DFT results

NiGa intermetallic (P6/mmm, hexagonal) by DFT (r2SCAN) -> bulk modulus B 147 GPa
Cd$_4$BeS$_5$ (cadmium beryllium sulfide) (I$\bar{4}$, tetragonal), (210) surface, top layer S, then Cd$_4$BeS$_3$ by DFT (r2SCAN) -> displacement of surface sulfur atoms away from the middle of the slab 0.06 Å
NbP$_4$O$_{12}$ (C2/c, monoclinic) by hybrid DFT (HSE06) -> computed minimum direct band gap 2.39 eV
YPaGe$_2$O$_8$ (I$\bar{4}$m2, tetragonal) by DFT (r2SCAN) -> computed dE_g^dir/d ln V -4.69 eV, bulk modulus of elasticity 175 GPa